Calculated properties

LaPd2Zn3 (space group No. 191) by r2SCAN → distance to the convex hull 0.0 meV atom⁻¹, cohesive energy of the solid 3.40 eV/atom, total DOS at the Fermi energy 0.64 per eV per atom, bare linear specific-heat coefficient γb 9.06 mJ/(mol K²), density ρ 8.39 g cm⁻³
La2Pd2Sn (space group No. 71) by r2SCAN → distance to the convex hull 0.0 meV atom⁻¹, cohesive energy of the solid 4.82 eV/atom, total DOS at the Fermi energy 0.30 per eV per atom, bare linear specific-heat coefficient γb 3.55 mJ/(mol K²), density ρ 8.28 g cm⁻³, formation energy per atom including spin-orbit coupling -0.955 eV/atom
LaPdP (space group P-6m2) by r2SCAN → distance to the convex hull 13 meV atom⁻¹, cohesive energy of the solid 5.23 eV/atom, total DOS at the Fermi energy 0.27 per eV per atom, bare linear specific-heat coefficient γb 1.89 mJ/(mol K²), density ρ 7.22 g cm⁻³
Y4MnZn (space group No. 2) by r2SCAN → distance to the convex hull 87 meV atom⁻¹, cohesive energy of the solid 3.60 eV/atom, total DOS at the Fermi energy 0.79 per eV per atom, bare linear specific-heat coefficient γb 11.16 mJ/(mol K²), density ρ 4.93 g cm⁻³
PuFeAl (space group No. 12) by r2SCAN → distance to the convex hull 52 meV atom⁻¹, cohesive energy of the solid 4.07 eV/atom, total DOS at the Fermi energy 0.71 per eV per atom, bare linear specific-heat coefficient γb 5.01 mJ/(mol K²), density ρ 9.81 g cm⁻³, formation energy per atom including spin-orbit coupling -0.257 eV/atom
SrBi2 (space group P21/m) by r2SCAN+rVV10 → distance to the convex hull 0.0 meV atom⁻¹, cohesive energy of the solid 3.07 eV/atom, total DOS at the Fermi energy 0.23 per eV per atom, bare linear specific-heat coefficient γb 1.62 mJ/(mol K²), density ρ 8.28 g cm⁻³, formation energy per atom including spin-orbit coupling -0.723 eV/atom
NbRh5Zn4 (space group No. 123) by r2SCAN → distance to the convex hull 94 meV atom⁻¹, cohesive energy of the solid 4.43 eV/atom, total DOS at the Fermi energy 0.55 per eV per atom, bare linear specific-heat coefficient γb 13.0 mJ/(mol K²), density ρ 10.38 g cm⁻³
CaTa2Rh3 (space group No. 123) by r2SCAN → distance to the convex hull 66 meV atom⁻¹, cohesive energy of the solid 6.18 eV/atom, total DOS at the Fermi energy 0.89 per eV per atom, bare linear specific-heat coefficient γb 12.54 mJ/(mol K²), density ρ 11.1 g cm⁻³, formation energy per atom including spin-orbit coupling -0.463 eV/atom
Ba3Rh2ZrO9 (space group No. 194) by r2SCAN → distance to the convex hull 0.0 meV atom⁻¹, cohesive energy of the solid 5.68 eV/atom, total DOS at the Fermi energy 0.26 per eV per atom, bare linear specific-heat coefficient γb 9.2 mJ/(mol K²), density ρ 6.77 g cm⁻³
Li2Ba3PaO6 (space group No. 164) by r2SCAN → distance to the convex hull 52 meV atom⁻¹, cohesive energy of the solid 5.58 eV/atom, total DOS at the Fermi energy 0.13 per eV per atom, bare linear specific-heat coefficient γb 3.7 mJ/(mol K²), density ρ 5.53 g cm⁻³, formation energy per atom including spin-orbit coupling -2.867 eV/atom
Mg5Rh4Ag (space group P4/mmm) by r2SCAN → distance to the convex hull 15 meV atom⁻¹, cohesive energy of the solid 3.76 eV/atom, total DOS at the Fermi energy 0.38 per eV per atom, bare linear specific-heat coefficient γb 8.9 mJ/(mol K²), density ρ 6.94 g cm⁻³
ZrAu4Ga2 (space group No. 166) by r2SCAN → distance to the convex hull 81 meV atom⁻¹, cohesive energy of the solid 3.91 eV/atom, total DOS at the Fermi energy 0.49 per eV per atom, bare linear specific-heat coefficient γb 8.12 mJ/(mol K²), density ρ 13.09 g cm⁻³, formation energy per atom including spin-orbit coupling -0.347 eV/atom